First-principles data

Crystal  Space group  Method  Result
KPb2YBr8  P2/m, #10  r2SCAN+rVV10 shifted to the HSE06 gap  n(589 nm) at 38° from c 2.02; refractive index at 589 nm in a direction 38° from the a axis 2.07; refractive index at 589 nm for light polarized along b 2.08
RbLiCuBr4  P-1, #2  r2SCAN+rVV10 shifted to the HSE06 gap  n(589 nm) at 35° from c 2.18; refractive index at 589 nm in a direction 35° from the a axis 2.31; refractive index for 589 nm light polarised at an angle of 39° to the b-axis 2.52